DFT results

| Compound | Space group | Functional | Result |
|---|---|---|---|
| Au2Ge | C2/m, no. 12 | DFT (r2SCAN) | cell volume V (Z = 4) 222.1 Å³; volume per atom 18.51 Å³ |
| Ba2FeH6 | Fm-3m, no. 225 | DFT-PBEsol | unit cell volume (36 atoms) 470.0 Å³; volume per atom 13.05 Å³ |
| B2 YCu | - | r²SCAN0 | cell volume V 42.16 Å³; number of formula units Z 1 |
| ScCo2Pb | Fm-3m, no. 225 | PET-OMat-S (machine-learned potential) | unit cell volume (Z = 4) 251.6 Å³; volume per atom 15.72 Å³ |
| Ni3Ag5 | Cmmm, no. 65 | DFT-PBEsol | unit cell volume (16 atoms) 228.5 Å³; volume per atom 14.28 Å³ |
| MnAu4 | I4/m, no. 87 | r²SCAN+rVV10 | cell volume 167.5 Å³; number of formula units Z 2 |
| Ba2Sb2Te5 | Pbam, no. 55 | DFT (r2SCAN) | unit-cell volume 2728 Å³; number of atoms in the cell 72; volume per atom 37.89 Å³ |
| In5P3As2 | R3m, no. 160 | DFT-PBEsol | unit cell volume (hexagonal axes) 795.2 Å³; number of formula units Z 3; volume per atom 26.51 Å³ |